Al2Au2Sr (I4/mmm, no. 139); r²SCAN; energy above hull 88 meV/atom; cohesive energy 3.78 eV/atom; states at Fermi level 0.47 per eV per atom; unenhanced Sommerfeld coefficient 5.55 mJ/(mol K²); density 8.17 g/cm³; formation energy with spin-orbit coupling -0.632 eV/atom
CuAg3F7 (Cm, no. 8); r²SCAN; energy above hull 47 meV/atom; cohesive energy 3.11 eV/atom; states at Fermi level 0.17 per eV per atom; unenhanced Sommerfeld coefficient 4.3 mJ/(mol K²); density 5.82 g/cm³
Pt4Mg9Y11 (Cmmm, no. 65); r²SCAN; energy above hull 0.0 meV/atom; cohesive energy 4.04 eV/atom; states at Fermi level 0.86 per eV per atom; unenhanced Sommerfeld coefficient 48.7 mJ/(mol K²); density 5.40 g/cm³; formation energy with spin-orbit coupling -0.561 eV/atom
Hf2PaNa3Te6 (P-1, no. 2); r²SCAN+rVV10; energy above hull 53 meV/atom; cohesive energy 4.23 eV/atom; states at Fermi level 0.24 per eV per atom; unenhanced Sommerfeld coefficient 6.8 mJ/(mol K²); density 6.88 g/cm³; formation energy with spin-orbit coupling -0.996 eV/atom
SnPt5Pd6 (Cmmm, no. 65); r²SCAN; energy above hull 15 meV/atom; cohesive energy 4.87 eV/atom; states at Fermi level 1.04 per eV per atom; unenhanced Sommerfeld coefficient 29.3 mJ/(mol K²); density 15.6 g/cm³; formation energy with spin-orbit coupling -0.175 eV/atom
SnPd6Nb (P4/mmm, no. 123); r²SCAN; energy above hull 21 meV/atom; cohesive energy 4.74 eV/atom; states at Fermi level 0.51 per eV per atom; unenhanced Sommerfeld coefficient 9.60 mJ/(mol K²); density 11.26 g/cm³; formation energy with spin-orbit coupling -0.447 eV/atom
TiRhSn (P-62m); r²SCAN; energy above hull 81 meV/atom; cohesive energy 5.08 eV/atom; states at Fermi level 0.34 per eV per atom; unenhanced Sommerfeld coefficient 2.43 mJ/(mol K²); density 8.77 g/cm³; formation energy with spin-orbit coupling -0.618 eV/atom
DyPdSb (P63mc); r²SCAN (remark: 4f levels left out); energy above hull 62 meV/atom; states at Fermi level 0.08 per eV per atom; unenhanced Sommerfeld coefficient 0.54 mJ/(mol K²); density 9.68 g/cm³; formation energy with spin-orbit coupling -1.196 eV/atom